DFT results

r2SCAN predicts that CoIr (#187) has a shear modulus of 147 GPa and a Young's modulus E of 376 GPa.
r2SCAN+rVV10 gives Ba2SiSe4 (#11) (T = 300 K) a κ_lat (a axis) of 0.79 W m⁻¹ K⁻¹, a b-axis lattice thermal conductivity of 0.88 W m⁻¹ K⁻¹ and a κ_L along c of 0.95 W m⁻¹ K⁻¹.
MACE-MPA-0 (machine-learned potential) gives YFe2SiP (#107) a bulk modulus B_0 of 136 GPa.
r2SCAN predicts that Co4AlGe (Pmc21) has a magnetic moment at the Al site of -0.05 Bohr magnetons and a magnetic moment at the Ge site of -0.03 Bohr magnetons.
SevenNet-0 (machine-learned potential) predicts that V3WTi2C6 (#12) has a volume of 9.7 A^3/atom.
r2SCAN gives Rh4AuGa3 (#123) a bare Drude plasma energy of 4.39 eV, a position of the lowest plasmon resonance of 18.20 eV, a solar absorptivity of the opaque material of 45 %, a visible light transmittance of a 10 nm film of 23 %, a bandwidth of hyperbolic dispersion of 0.00 eV and an average interband ε₂ between 800 and 2500 nm of 27.
PBEsol predicts that KB2BiO6 (#148) has an electron effective mass m* of 1.03 m_0.
r2SCAN gives a disordered solid solution of Sr0.938Cr0.062O (#225) a mixing enthalpy of 31.7 meV per atom, an alloy interaction parameter of 1.084 eV per shared site, a density of 5.01 g/cm3 and a relative excess volume V^E/V_Vegard of 0.8 %.